{"compound": "indium orthovanadate-III (InVO4)", "method": "r2SCAN meta-GGA", "phonon entropy S_ph(50 K) [J/(mol K)]": 7.8, "phonon entropy S_ph(100 K) [J/(mol K)]": 28.8, "phonon entropy S_ph(200 K) [J/(mol K)]": 75.6, "phonon entropy S_ph(298 K) [J/(mol K)]": 115.2, "phonon entropy S_ph(600 K) [J/(mol K)]": 202.2, "phonon entropy S_ph(1000 K) [J/(mol K)]": 274.2}
{"compound": "MnCuAg2O4", "space_group": "P2/m", "method": "r²SCAN+U", "phonon entropy S_ph(50 K) [J/(mol K)]": 18.4, "phonon entropy S_ph(100 K) [J/(mol K)]": 54.4, "phonon entropy S_ph(200 K) [J/(mol K)]": 124.0, "phonon entropy S_ph(298 K) [J/(mol K)]": 181.6, "phonon entropy S_ph(600 K) [J/(mol K)]": 304.0, "phonon entropy S_ph(1000 K) [J/(mol K)]": 401.6}
{"compound": "Sr6N2Te3", "space_group": "R-3c", "method": "r²SCAN+rVV10", "phonon entropy S_ph(50 K) [J/(mol K)]": 62, "phonon entropy S_ph(100 K) [J/(mol K)]": 169, "phonon entropy S_ph(200 K) [J/(mol K)]": 322, "phonon entropy S_ph(298 K) [J/(mol K)]": 422, "phonon entropy S_ph(600 K) [J/(mol K)]": 608, "phonon entropy S_ph(1000 K) [J/(mol K)]": 747}
{"compound": "BiLuO3", "space_group": "Pnma", "method": "r2SCAN meta-GGA", "phonon entropy S_ph(50 K) [J/(mol K)]": 15.0, "phonon entropy S_ph(100 K) [J/(mol K)]": 43.5, "phonon entropy S_ph(200 K) [J/(mol K)]": 94.5, "phonon entropy S_ph(298 K) [J/(mol K)]": 134.0, "phonon entropy S_ph(600 K) [J/(mol K)]": 213.5, "phonon entropy S_ph(1000 K) [J/(mol K)]": 275.5}
{"compound": "Y2Be2GeO7", "space_group": "P-421m", "method": "r2SCAN meta-GGA", "phonon entropy S_ph(50 K) [J/(mol K)]": 7, "phonon entropy S_ph(100 K) [J/(mol K)]": 37, "phonon entropy S_ph(200 K) [J/(mol K)]": 114, "phonon entropy S_ph(298 K) [J/(mol K)]": 185, "phonon entropy S_ph(600 K) [J/(mol K)]": 352, "phonon entropy S_ph(1000 K) [J/(mol K)]": 493}
{"compound": "MnRbSb", "space_group": "P4/nmm", "method": "r²SCAN+rVV10", "phonon entropy S_ph(50 K) [J/(mol K)]": 22.2, "phonon entropy S_ph(100 K) [J/(mol K)]": 56.7, "phonon entropy S_ph(200 K) [J/(mol K)]": 102.6, "phonon entropy S_ph(298 K) [J/(mol K)]": 131.1, "phonon entropy S_ph(600 K) [J/(mol K)]": 182.7, "phonon entropy S_ph(1000 K) [J/(mol K)]": 220.8}
{"compound": "δ-dinickel silicide (Ni2Si)", "method": "r2SCAN meta-GGA", "phonon entropy S_ph(50 K) [J/(mol K)]": 3.9, "phonon entropy S_ph(100 K) [J/(mol K)]": 18.6, "phonon entropy S_ph(200 K) [J/(mol K)]": 50.7, "phonon entropy S_ph(298 K) [J/(mol K)]": 75.6, "phonon entropy S_ph(600 K) [J/(mol K)]": 124.5, "phonon entropy S_ph(1000 K) [J/(mol K)]": 162.0}
{"compound": "CsBC3BrF9", "space_group": "P213", "method": "r2SCAN meta-GGA", "phonon entropy S_ph(50 K) [J/(mol K)]": 84, "phonon entropy S_ph(100 K) [J/(mol K)]": 168, "phonon entropy S_ph(200 K) [J/(mol K)]": 288, "phonon entropy S_ph(298 K) [J/(mol K)]": 378, "phonon entropy S_ph(600 K) [J/(mol K)]": 578, "phonon entropy S_ph(1000 K) [J/(mol K)]": 750}
{"compound": "FeAs3O9", "space_group": "Cc", "method": "r²SCAN+U", "phonon entropy S_ph(50 K) [J/(mol K)]": 20, "phonon entropy S_ph(100 K) [J/(mol K)]": 66, "phonon entropy S_ph(200 K) [J/(mol K)]": 166, "phonon entropy S_ph(298 K) [J/(mol K)]": 250, "phonon entropy S_ph(600 K) [J/(mol K)]": 434, "phonon entropy S_ph(1000 K) [J/(mol K)]": 589}
{"compound": "Bi4Au3Sm3", "space_group": "I-43d", "method": "r²SCAN+rVV10", "phonon entropy S_ph(50 K) [J/(mol K)]": 96, "phonon entropy S_ph(100 K) [J/(mol K)]": 225, "phonon entropy S_ph(200 K) [J/(mol K)]": 385, "phonon entropy S_ph(298 K) [J/(mol K)]": 482, "phonon entropy S_ph(600 K) [J/(mol K)]": 655, "phonon entropy S_ph(1000 K) [J/(mol K)]": 782}
{"compound": "1111-type FeCaAsF", "method": "r2SCAN meta-GGA", "phonon entropy S_ph(50 K) [J/(mol K)]": 8.0, "phonon entropy S_ph(100 K) [J/(mol K)]": 32.4, "phonon entropy S_ph(200 K) [J/(mol K)]": 80.0, "phonon entropy S_ph(298 K) [J/(mol K)]": 115.2, "phonon entropy S_ph(600 K) [J/(mol K)]": 181.6, "phonon entropy S_ph(1000 K) [J/(mol K)]": 232.0}
{"compound": "RuLi3O4", "space_group": "P2/c", "method": "r2SCAN meta-GGA", "phonon entropy S_ph(100 K) [J/(mol K)]": 20.8, "phonon entropy S_ph(200 K) [J/(mol K)]": 75.2, "phonon entropy S_ph(298 K) [J/(mol K)]": 128.8, "phonon entropy S_ph(600 K) [J/(mol K)]": 248.0, "phonon entropy S_ph(1000 K) [J/(mol K)]": 344.8}
{"compound": "BaCaF2", "space_group": "R-3m", "method": "r2SCAN meta-GGA", "phonon entropy S_ph(50 K) [J/(mol K)]": 16.0, "phonon entropy S_ph(100 K) [J/(mol K)]": 48.0, "phonon entropy S_ph(200 K) [J/(mol K)]": 100.8, "phonon entropy S_ph(298 K) [J/(mol K)]": 136.8, "phonon entropy S_ph(600 K) [J/(mol K)]": 204.0, "phonon entropy S_ph(1000 K) [J/(mol K)]": 254.4}
{"compound": "melilite-type distrontium magnesium disilicate (Sr2MgSi2O7)", "method": "r2SCAN meta-GGA", "phonon entropy S_ph(50 K) [J/(mol K)]": 16, "phonon entropy S_ph(100 K) [J/(mol K)]": 59, "phonon entropy S_ph(200 K) [J/(mol K)]": 148, "phonon entropy S_ph(298 K) [J/(mol K)]": 222, "phonon entropy S_ph(600 K) [J/(mol K)]": 390, "phonon entropy S_ph(1000 K) [J/(mol K)]": 532, "lab value": "standard entropy = 56.62 cal/(mol K) (298 K)"}
{"compound": "La3BO3N2", "space_group": "Pnma", "method": "r2SCAN meta-GGA", "phonon entropy S_ph(50 K) [J/(mol K)]": 15.3, "phonon entropy S_ph(100 K) [J/(mol K)]": 56.7, "phonon entropy S_ph(200 K) [J/(mol K)]": 136.8, "phonon entropy S_ph(298 K) [J/(mol K)]": 200.7, "phonon entropy S_ph(600 K) [J/(mol K)]": 333.0, "phonon entropy S_ph(1000 K) [J/(mol K)]": 441.9}
{"compound": "CuTi5Sb2", "space_group": "I4/mcm", "method": "r2SCAN meta-GGA", "phonon entropy S_ph(50 K) [J/(mol K)]": 19.2, "phonon entropy S_ph(100 K) [J/(mol K)]": 76.0, "phonon entropy S_ph(200 K) [J/(mol K)]": 178.4, "phonon entropy S_ph(298 K) [J/(mol K)]": 250.4, "phonon entropy S_ph(600 K) [J/(mol K)]": 384.8, "phonon entropy S_ph(1000 K) [J/(mol K)]": 485.6}
{"compound": "MnCoSeO6", "space_group": "C2/c", "method": "r²SCAN+U", "phonon entropy S_ph(50 K) [J/(mol K)]": 3.6, "phonon entropy S_ph(100 K) [J/(mol K)]": 19.8, "phonon entropy S_ph(200 K) [J/(mol K)]": 70.2, "phonon entropy S_ph(298 K) [J/(mol K)]": 123.3, "phonon entropy S_ph(600 K) [J/(mol K)]": 251.1, "phonon entropy S_ph(1000 K) [J/(mol K)]": 358.2}
{"compound": "GaBiTe", "space_group": "Pm", "method": "r²SCAN+rVV10", "phonon entropy S_ph(50 K) [J/(mol K)]": 31.5, "phonon entropy S_ph(100 K) [J/(mol K)]": 65.1, "phonon entropy S_ph(200 K) [J/(mol K)]": 110.1, "phonon entropy S_ph(298 K) [J/(mol K)]": 138.6, "phonon entropy S_ph(600 K) [J/(mol K)]": 189.9, "phonon entropy S_ph(1000 K) [J/(mol K)]": 228.0}
{"compound": "Ca4Bi2O9", "space_group": "P-3c1", "method": "r2SCAN meta-GGA", "phonon entropy S_ph(50 K) [J/(mol K)]": 20, "phonon entropy S_ph(100 K) [J/(mol K)]": 75, "phonon entropy S_ph(200 K) [J/(mol K)]": 204, "phonon entropy S_ph(298 K) [J/(mol K)]": 315, "phonon entropy S_ph(600 K) [J/(mol K)]": 548, "phonon entropy S_ph(1000 K) [J/(mol K)]": 732}
{"compound": "D024 TiPd3", "space_group": "P63/mmc", "method": "r2SCAN meta-GGA", "phonon entropy S_ph(50 K) [J/(mol K)]": 11.2, "phonon entropy S_ph(100 K) [J/(mol K)]": 44.0, "phonon entropy S_ph(200 K) [J/(mol K)]": 99.2, "phonon entropy S_ph(298 K) [J/(mol K)]": 136.0, "phonon entropy S_ph(600 K) [J/(mol K)]": 204.0, "phonon entropy S_ph(1000 K) [J/(mol K)]": 254.4}
{"compound": "zinc metavanadate (ZnV2O6)", "space_group": "P-1", "method": "r2SCAN meta-GGA", "phonon entropy S_ph(50 K) [J/(mol K)]": 8.1, "phonon entropy S_ph(100 K) [J/(mol K)]": 36.9, "phonon entropy S_ph(200 K) [J/(mol K)]": 105.3, "phonon entropy S_ph(298 K) [J/(mol K)]": 163.8, "phonon entropy S_ph(600 K) [J/(mol K)]": 293.4, "phonon entropy S_ph(1000 K) [J/(mol K)]": 401.4}
{"compound": "NiGeF6", "space_group": "P-31c", "method": "r²SCAN+U", "phonon entropy S_ph(50 K) [J/(mol K)]": 8.0, "phonon entropy S_ph(100 K) [J/(mol K)]": 36.0, "phonon entropy S_ph(200 K) [J/(mol K)]": 102.4, "phonon entropy S_ph(298 K) [J/(mol K)]": 160.0, "phonon entropy S_ph(600 K) [J/(mol K)]": 282.4, "phonon entropy S_ph(1000 K) [J/(mol K)]": 380.0}
{"compound": "Ge5F12", "space_group": "P21/c", "method": "r²SCAN+rVV10", "phonon entropy S_ph(50 K) [J/(mol K)]": 61, "phonon entropy S_ph(100 K) [J/(mol K)]": 165, "phonon entropy S_ph(200 K) [J/(mol K)]": 343, "phonon entropy S_ph(298 K) [J/(mol K)]": 479, "phonon entropy S_ph(600 K) [J/(mol K)]": 750, "phonon entropy S_ph(1000 K) [J/(mol K)]": 960}
{"compound": "NaZr2(AsO4)3", "space_group": "R-3c", "method": "r2SCAN meta-GGA", "phonon entropy S_ph(50 K) [J/(mol K)]": 34, "phonon entropy S_ph(100 K) [J/(mol K)]": 108, "phonon entropy S_ph(200 K) [J/(mol K)]": 257, "phonon entropy S_ph(298 K) [J/(mol K)]": 376, "phonon entropy S_ph(600 K) [J/(mol K)]": 637, "phonon entropy S_ph(1000 K) [J/(mol K)]": 851}